Calculated properties

Crystal, Space group, Method, Remark, Result
MgZn2-type DyRe2, -, r²SCAN, -, cell volume V 221.5 Å³; number of formula units Z 4
Ga5AsSb4, Cm, r²SCAN, -, cell volume V 550.8 Å³; number of formula units Z 2
CsK2As7P4, P-1, r2SCAN+rVV10, -, cell volume V (Z = 2) 835.5 Å³
NbV5C4, P4/m, HSE06, -, cell volume V 95.90 Å³; number of formula units Z 1; volume per atom 9.590 Å³
KSnAs, P63mc, PET-OMAD-S+D3(BJ) (machine-learned potential), -, cell volume V (6 atoms) 173.8 Å³
Hf2Ti3Ir, R-3m, vdW-DF3-opt2, -, "cell volume V (hexagonal axes, 18 atoms) 317.3 Å³"
BeGeAs2, R3m, PBEsol, -, cell volume V (hexagonal axes) 235.1 Å³; number of formula units Z 3
NaCu7O4, C2/m, r²SCAN, -, cell volume V (24 atoms) 326.5 Å³
Cs2Se, Pnma, r²SCAN, -, cell volume V (12 atoms) 537.8 Å³; volume per atom 44.82 Å³
NaTaTe2, P21/m, r2SCAN+rVV10, -, cell volume V 199.3 Å³; number of atoms in the cell 8
Ca3Pd3Hg, Cmcm, r²SCAN, -, cell volume V 642.9 Å³; number of atoms in the cell 28; volume per atom 22.96 Å³
In4CN2O, I-42m, HSE12s, -, cell volume V 251.3 Å³; number of atoms in the cell 16
LiNaBi2Te4, P2/m, r²SCAN, -, cell volume V 251.8 Å³; number of atoms in the cell 8; volume per atom 31.47 Å³
SnCd2SSe2, P3m1, LDA, -, cell volume V (Z = 1) 132.9 Å³
Ga2TeSe, P63mc, r2SCAN+D4, -, cell volume V 220.2 Å³; number of formula units Z 2
elemental manganese, Im-3m, PBE, not the ground state, cell volume V 21.99 Å³; number of atoms in the cell 2; volume per atom 11.00 Å³
Ba2Au4Zn3In, P-4m2, r²SCAN, -, cell volume V 235.9 Å³; number of formula units Z 1; volume per atom 23.59 Å³
MgY2Te4, R-3m, r2SCAN+D3(BJ), -, "cell volume V (hexagonal axes, Z = 3) 672.4 Å³; volume per atom 32.02 Å³"
BiNiV2O8, P-3m1, r2SCAN+U, -, cell volume V 165.6 Å³; number of atoms in the cell 12
Ti2MoGe2Si4, C222, PET-OMat-S (machine-learned potential), -, cell volume V (Z = 2) 261.9 Å³
ZnNi3S4, P-43m, r²SCAN, -, cell volume V 132.8 Å³; number of atoms in the cell 8; volume per atom 16.60 Å³
K2LiTe3, Cmcm, PBEsol, -, cell volume V (24 atoms) 822.5 Å³; volume per atom 34.27 Å³
orthorhombic germanium(II) sulfide, -, PBEsol, -, cell volume V 156.5 Å³; number of formula units Z 4
TiZn6, R-3m, SevenNet-0 (machine-learned potential), -, "cell volume V (hexagonal axes, Z = 3) 327.1 Å³"
Cu16Zn7GeSi8Te16S16, P2, r2SCANh, -, cell volume V 1413 Å³; number of formula units Z 1
VAg3, I4/mmm, r²SCAN, not the ground state, cell volume V 136.9 Å³; number of formula units Z 2; volume per atom 17.11 Å³
AuAl, P213, HSE12s+SOC, -, cell volume V (8 atoms) 131.4 Å³
La2MnRh2, Immm, r²SCAN, -, cell volume V (10 atoms) 222.4 Å³
Rb5ScO4, Pmmn, r²SCAN, -, cell volume V 472.2 Å³; number of formula units Z 2; volume per atom 23.61 Å³
Sn2SSe3, Cm, PBE+D3(BJ), -, cell volume V 298.2 Å³; number of atoms in the cell 12
NaLa2TaO6, P21/c, PET-OMAD-S (machine-learned potential), -, cell volume V (20 atoms) 282.5 Å³
Ca3Co2O6, Cc, r2SCAN+U, -, cell volume V (Z = 4) 554.8 Å³